Computed values

Al1 B1 N2 in Pmc2_1
functional: DFT (LDA)
atomic volume: 8 Å³/atom

diamond cubic Si, Ge–In defect pair (Ge(Si)–In(Si))
functional: hybrid DFT (HSE06)
remark: Ge_Si–In_Si(0) may not be converged
E_bind for p-type limit, EF = Ev (positive if bound): 0.11 eV
E_bind for neutral defects (positive if bound): 0.11 eV

Ba1 Ni1 O2 in Cmcm, Ba-site La (La(Ba))
functional: DD-RSH-CAM
E(+/0) - E_VBM: 1.76 eV
E_CBM - E(+/0): 2.80 eV

AgBi3O6 in P2/m
functional: DFT (LDA)
atomic volume: 15 Å³/atom